Computed values

With DFT-PBEsol, we obtain for Mg3La4Ag (P4/mmm) a volume of 28.9 Å3/atom.
With PET-MAD-S 1.6 (machine-learned potential), we obtain for AgCu5 (No. 123) (P = 5 GPa) a volume of 12.0 Å3/atom.
With the study of adsorption in HSE06 (starting from r2SCAN's structures), we obtain for the (011) surface of TiSn2 (No. 70) an E_ads(O) from HSE06 of -0.90 eV.
Calculations on AgCoF4 (C2/m) with r2SCAN+U shifted to the HSE06 gap yield a 589 nm refractive index along an indicatrix axis inclined at 59° to a of 1.97, a refractive index n along [010] at λ = 589 nm of 2.08 and a principal refractive index at 589 nm (axis inclined 29° to c) of 2.56.